## Ga4As2PSb (space group I-4)
HSE results
volume of the unit cell: 378.2 Å³
number of atoms in the cell: 16
volume per atom: 23.64 Å³